DFT results

Q: What does r2SCAN + spin-orbit coupling give for hole carriers in monoclinic BiBa6P3 in P21/m, #11 (remark: The undoped crystal's own electrons and holes change the coefficient by 10 μV/K or more up to 10¹⁸ per cm³ at 600 K and up to 10¹⁹ at 900 K, and the second set's often at heavier doping and lower temperature too. Those values hang on the gap, and on giving electrons and holes the same relaxation time. r2SCAN usually makes a gap too narrow. HSE06 gives these bands a gap of 0.78 eV)?
A: The S at carrier concentration 1e+18 cm⁻³ and T = 300 K is 490 μV/K, the S at carrier concentration 1e+19 cm⁻³ and T = 300 K is 295 μV/K and the S at carrier concentration 1e+20 cm⁻³ and T = 300 K is 121 μV/K.

Task: estimate the r2SCAN + spin-orbit coupling result for hole carriers in rhombohedral Tl2O (thallium(I) oxide) in R-3m, #166 (remark: The undoped crystal's own electrons and holes change the coefficient by 10 μV/K or more up to 10¹⁸ per cm³ at 600 K and up to 10¹⁹ at 900 K, and the second set's often at heavier doping and lower temperature too. Those values, of which some even have their sign reversed, hang on the gap, and on giving electrons and holes the same relaxation time. r2SCAN usually makes a gap too narrow. HSE06 gives these bands a gap of 0.89 eV).
Answer: S at carrier concentration 1e+18 cm⁻³ and T = 300 K 642 μV/K, S at carrier concentration 1e+19 cm⁻³ and T = 300 K 445 μV/K, S at carrier concentration 1e+20 cm⁻³ and T = 300 K 253 μV/K and S at carrier concentration 1e+21 cm⁻³ and T = 300 K 87 μV/K

Task: estimate the HSE06 + spin-orbit coupling result for electron carriers in tetragonal Cs3GeF7 in P4/mbm, #127.
Answer: S at carrier concentration 1e+18 cm⁻³ and T = 300 K -408 μV/K, S at carrier concentration 1e+19 cm⁻³ and T = 300 K -217 μV/K and S at carrier concentration 1e+20 cm⁻³ and T = 300 K -71 μV/K

Q: What does r2SCAN + spin-orbit coupling give for holes in BaY6Si3B6O24F2 in P3m1 (remark: The holes are so heavy that they may hop rather than move in bands, which the calculation assumes)?
A: The S at carrier concentration 1e+18 cm⁻³ and T = 300 K is 824 μV/K, the S at carrier concentration 1e+19 cm⁻³ and T = 300 K is 626 μV/K, the S at carrier concentration 1e+20 cm⁻³ and T = 300 K is 427 μV/K and the S at carrier concentration 1e+21 cm⁻³ and T = 300 K is 226 μV/K.